Computed values

Q: What does r²SCAN+rVV10 with HSE06 band edges give for orthorhombic Bi2MoO6(110)/rhombohedral LiCoO2(10-14)?
A: The valence band lineup (film measured from the substrate) is -0.702 eV and the conduction band lineup (film measured from the substrate) is -1.91 eV.

Q: What does r²SCAN with HSE06 band edges give for an oxygen interstitial in wolframite-type MgMoO4?
A: The zero-phonon line for electron capture in charge state +1 is 2.39 eV, the relaxation energy E_rel (electron capture, initial charge +1) is 1.28 eV, the average phonon energy for electron capture in charge state +1 is 70 meV, the S (Huang–Rhys, lower bound) for e⁻ capture at q = +1 is 18.3, the classical barrier for nonradiative electron capture in the +1 charge state is 0.24 eV and the luminescence band maximum for radiative capture of an electron by the defect with charge +1 is 1.11 eV.

Q: What does r²SCAN+rVV10 with HSE06 band edges give for a vertical MoTeSe/PtSeTe heterostructure of monolayers (remark: this method failed a lab check: barrier for holes)?
A: The valence band lineup (bottom layer measured from the top layer) is 0.849 eV.

Task: estimate the r2SCAN result for orthorhombic Ag2SbTe (Amm2).
Answer: absorptive part of the interband relative permittivity at 3 eV 11 and absorptive part of the interband relative permittivity at 5 eV 6.4

Task: estimate the r2SCAN result for orthorhombic RbCaCuF6 (Imma).
Answer: energy offset ΔE to the next same-spin valence band 0.50 eV

Task: estimate the r2SCAN result for tetragonal TiNbCuAu (P4mm).
Answer: mean atoms-in-molecules (AIM) charge on Ti 1.26 e, mean atoms-in-molecules (AIM) charge on Nb 0.28 e, mean atoms-in-molecules (AIM) charge on Cu -0.38 e and mean atoms-in-molecules (AIM) charge on Au -1.17 e

Task: estimate the r2SCAN result for orthorhombic Eu2InSbO7 (Imma).
Answer: mean atoms-in-molecules (AIM) charge on Eu 2.10 e, mean atoms-in-molecules (AIM) charge on In 1.99 e, mean atoms-in-molecules (AIM) charge on Sb 3.07 e and mean atoms-in-molecules (AIM) charge on O -1.32 e

Task: estimate the HSE06 + spin-orbit coupling result for mobile electrons in wurtz-stannite Ag2ZnSiS4.
Answer: maximum PF/τ at 300 K 2.0 ×10¹⁰ W/(m K² s), maximum PF/τ at 600 K 5.3 ×10¹⁰ W/(m K² s) and maximum PF/τ at 900 K 9.6 ×10¹⁰ W/(m K² s)

Task: estimate the HSE06 + spin-orbit coupling result for mobile electrons in monoclinic LiY3Si2O8F2 (C2/c).
Answer: Seebeck coefficient (1e+18 cm⁻³ doping, 300 K) -451 μV/K, Seebeck coefficient (1e+19 cm⁻³ doping, 300 K) -258 μV/K and Seebeck coefficient (1e+20 cm⁻³ doping, 300 K) -95 μV/K

Task: estimate the r2SCAN result for orthorhombic Ca6Ir2Ag (Immm).
Answer: occupation n_5d per Ir atom 8.8, mean energy of the filled iridium 5d states measured from the Fermi level -2.00 eV, occupation n_4d per Ag atom 9.9 and mean energy of the filled silver 4d states measured from the Fermi level -4.77 eV

Task: estimate the r²SCAN+rVV10 result for Sr2GaBiSb (Pmmn).
Answer: total DOS at the Fermi energy calculated with SOC 0.34 per eV per atom

Task: estimate the r2SCAN result for the (001) surface of tetragonal LiIr4Al3 (I4/mmm).
Answer: adsorption energy of intact H2O (r²SCAN) -0.40 eV